Simulation summary

Ce2Pt3ZnSi4 (space group P-4m2) / r²SCAN / net spin moment: 0.0 Bohr magnetons per atom
Y5N4 (space group P-1) / r²SCAN / net spin moment: 0.0 Bohr magnetons per atom
TiV2O4 (space group Fd-3m) / r²SCAN+U / net spin moment: 0.0 Bohr magnetons per atom
Mn2Co2RhIrAl2 (space group P-4m2) / r²SCAN / net spin moment: 1.1 Bohr magnetons per atom
CeCoPa2O8 (space group P2/m) / r²SCAN+U / net spin moment: 0.0 Bohr magnetons per atom
Ba2Al3Ge (space group Pmm2) / r²SCAN / net spin moment: 0.0 Bohr magnetons per atom
Ti2Ni9In (space group P4/mmm) / r²SCAN / net spin moment: 0.0 Bohr magnetons per atom
La3ScMg2 (space group Cmmm) / r²SCAN / net spin moment: 0.0 Bohr magnetons per atom